Calculated properties

When InGeNbO6 (P42nm) is calculated with r²SCAN, the conventional cell volume is 202.3 Å³ and the number of atoms in the cell is 18. We ran GFN1-xTB (tight binding) on Al6BAs7 (R3m) and found that its unit cell volume (hexagonal axes) is 859.8 Å³ and its number of formula units Z is 3. When B2 RuZr is calculated with PBEsol, the unit cell volume (2 atoms) is 33.75 Å³ and the volume per atom is 16.87 Å³. We ran r²SCAN on fergusonite YNbO4 and found that its unit-cell volume is 295.4 Å³, its number of atoms in the cell is 24 and its volume per atom is 12.31 Å³. When the Rh-Zn-In compound Rh4Zn3In (R-3m) is calculated with r²SCAN, the volume of the unit cell (hexagonal axes, Z = 3) is 338.6 Å³. We ran r2SCAN+SOC on barium titanium phosphide (BaTiP2) (R-3m) and found that its unit cell volume (hexagonal axes, Z = 3) is 273.4 Å³. When strontium ruthenium arsenide (SrRu2As2) (I4/mmm) is calculated with r²SCAN, the cell volume V is 198.9 Å³ and the number of atoms in the cell is 10. When Ba5O(PO4)3 (P63/m) is calculated with r²SCAN, the unit cell volume is 704.8 Å³ and the number of atoms in the cell is 42. When Co2P (Pnma) is calculated with PET-OMat-S (machine-learned potential), the unit-cell volume is 128.5 Å³ and the number of atoms in the cell is 12. When scandium tungsten oxide (Sc2WO6) (P21/c) is calculated with r²SCAN, the conventional cell volume is 405.4 Å³ and the number of atoms in the cell is 36. We ran r2SCAN+rVV10 on Y2CoSe2F4 (R3m) and found that its unit cell volume (hexagonal axes, 27 atoms) is 430.6 Å³. When cesium lithium manganese bromide (Cs2LiMnBr6) (P-3m1) is calculated with r2SCAN+U+rVV10, the unit cell volume is 305.8 Å³, the number of formula units Z is 1 and the volume per atom is 30.58 Å³. We ran r2SCAN+U on magnesium aluminum titanium oxide (MgAl2TiO6) (R3) and found that its conventional cell volume (hexagonal axes, Z = 3) is 279.6 Å³ and its volume per atom is 9.320 Å³. When Zr2GeSiO8 (I-4) is calculated with r²SCAN, the conventional cell volume is 244.6 Å³, the number of formula units Z is 2 and the volume per atom is 10.19 Å³. We ran PBEsol on Nb5Cr (Cmmm) and found that its conventional cell volume (Z = 2) is 197.9 Å³ and its volume per atom is 16.49 Å³. We ran PBE+D3(BJ) on Sr2NBr (R-3m) and found that its unit cell volume (hexagonal axes) is 291.0 Å³ and its number of atoms in the cell is 12. We ran r²SCAN on Cr2Ru5Ir (Amm2) and found that its conventional cell volume is 215.7 Å³, its number of formula units Z is 2 and its volume per atom is 13.48 Å³. When BaSrLaRuO6 (R3) is calculated with GAM (remark: not the ground state), the unit cell volume (hexagonal axes) is 476.1 Å³, the number of atoms in the cell is 30 and the volume per atom is 15.87 Å³. When lithium chromium sulfide (LiCrS2) (C2/m) is calculated with PBEsol, the cell volume V (Z = 2) is 119.3 Å³ and the volume per atom is 14.91 Å³. When Rb3AuI2 (I4/mmm) is calculated with LDA, the unit cell volume is 509.2 Å³ and the number of formula units Z is 2. When rock-salt HfN is calculated with rev-vdW-DF2, the unit cell volume is 91.75 Å³ and the number of atoms in the cell is 8. We ran r²SCAN on ytterbium osmium boride (Yb2OsB6) (Pbam) and found that its unit-cell volume (Z = 4) is 373.0 Å³. When cadmium hafnium fluoride (CdHfF6) (Fm-3m) is calculated with r²SCAN, the cell volume (Z = 4) is 600.7 Å³ and the volume per atom is 18.77 Å³. When cubic perovskite CsPbF3 is calculated with PBE, the volume of the unit cell is 118.1 Å³ and the number of atoms in the cell is 5. When Na2MgSiSe4 (I-42m) is calculated with r²SCAN, the cell volume V is 374.1 Å³, the number of atoms in the cell is 16 and the volume per atom is 23.38 Å³. When indium aluminum arsenide (InAlAs2) (P-3m1) is calculated with r²SCAN, the volume of the unit cell is 82.81 Å³, the number of formula units Z is 1 and the volume per atom is 20.70 Å³. When In2Al2GaP4As (Imm2) is calculated with PBEsol, the cell volume V (20 atoms) is 453.3 Å³. We ran PBEsol on the Ru-Rh-Co-Al compound RuRhCoAl3 (Amm2) and found that its unit-cell volume is 150.8 Å³ and its number of formula units Z is 2. We ran PBEsol on SiSe2 (C2221) and found that its unit cell volume is 669.3 Å³ and its number of atoms in the cell is 24. We ran PBEsol on ReO3-type WO3 and found that its cell volume is 54.33 Å³ and its number of atoms in the cell is 4. We ran r²SCAN on the Ca-Ac-Ni compound CaAcNi4 (P63mc) and found that its conventional cell volume is 197.5 Å³, its number of atoms in the cell is 12 and its volume per atom is 16.46 Å³. We ran PBEsol on Cd2SnPbPAs3 (P1) and found that its unit-cell volume (8 atoms) is 223.9 Å³.